Q: What does PBEsol give for Ba4ZnBi5 in C2/m?
A: The mean distance from Zn to its 3 nearest neighbours is 2.900 Å and the mean distance from Bi to its 3 nearest neighbours is 3.261 Å.